Computed values

According to r2SCAN, hexagonal YZnSn in P6_3/mmc has a unit cell volume (12 atoms) of 277.9 Å³ and a volume per atom of 23.15 Å³. According to BEEF-vdW, Ag2CaSiSSe3 in Cm has a unit-cell volume of 430.2 Å³ and a number of formula units Z of 2. According to r2SCAN+rVV10, rhombohedral B2Se3 in R-3c has a unit cell volume (hexagonal axes, 30 atoms) of 638.0 Å³ and a volume per atom of 21.27 Å³. At the r2SCAN level, monoclinic PdAu in Cm shows a cell volume of 259.3 Å³ and a number of atoms in the cell of 16. At the r2SCAN level, rock-salt RbBr in Fm-3m shows a conventional cell volume (8 atoms) of 332.3 Å³. At the r2SCAN0 level, NbBr5 in P-1 shows a unit cell volume (Z = 2) of 403.0 Å³ and a volume per atom of 33.58 Å³. According to MACE-MPA-0 (machine-learned potential), hexagonal LaYH6O6 in P-6 has a cell volume V (14 atoms) of 135.2 Å³. At the MACE-MPA-0 (machine-learned potential) level, tetragonal Ba3RhSbO7 in I4mm shows a conventional cell volume of 379.2 Å³, a number of atoms in the cell of 24 and a volume per atom of 15.80 Å³.